DFT results

We ran DFT-PBEsol on Co5Pd (space group #123) (+1.5% biaxial strain in the (110) plane) and found that its strain normal to the (110) plane is -1.783 %.
When BaSiN2 (space group #122) (+2.4% biaxial strain in the (110) plane) is calculated with DFT-r2SCAN, the strain normal to the (110) plane is -2.822 %.